First-principles data

crystal & space group & functional & remark & result \\
\hline
Ni2PtRh3Co2 & Cm, No. 8 & HSE06 hybrid DFT & another spin order may be lower & net magnetic moment 9.98 μB per formula unit \\
VCaBaO4 & I4mm, No. 107 & DFT (PBEsol) & another spin order may be lower & total magnetic moment 0.81 μB per formula unit \\
Al2Ti & P63/mmc, No. 194 & r2SCAN meta-GGA & - & total spin moment 0.00 μB/formula unit \\
FeCoSb & P4/nmm, No. 129 & HISS & another spin order may be lower & net moment per formula unit 4.49 μB \\
Sn3Mn4Y2Si & Amm2, No. 38 & r2SCAN meta-GGA & not the ground state & net moment per formula unit 15.31 μB \\
Cr5MgTe8 & F-43m, No. 216 & r2SCAN meta-GGA & another spin order may be lower & M_tot 16.00 μB per formula unit \\
PdTa2 & P4/nmm, No. 129 & r2SCAN meta-GGA & - & total spin moment 0.00 μB per formula unit \\
Th3Ir3Pd2 & Cmcm & r2SCAN meta-GGA & - & M_tot 0.00 μB per formula unit \\
Fe2SiO4F & C2/m, No. 12 & r2SCAN+U & - & total magnetic moment 0.00 μB per formula unit \\
TlSmTe2 & R-3m, No. 166 & TM & other calculations of this phase find no net moment & total spin moment per formula unit 5.20 μB \\
CsAuI2Cl & C2/m & DFT (PBE) & - & total spin moment 0.00 μB per formula unit \\
tetragonal spinel Cr2CuO4 & - & HSE06 hybrid DFT & - & net magnetic moment 7.0 μB/formula unit \\
ScBi3As4 & P4/mmm & r2SCAN+rVV10 & - & total magnetic moment per formula unit 0.00 μB \\
NpAs2 & P4/nmm & LDA+SOC & other calculations of this phase find no net moment & magnetic moment 2.15 μB/formula unit \\
Ni2In-type SrF2 & P63/mmc & HSE06 hybrid DFT & - & total spin moment 0.00 μB/formula unit \\
melilite-type Be2Y2SiO7 & - & r2SCAN meta-GGA & - & total magnetic moment per formula unit 0.00 μB \\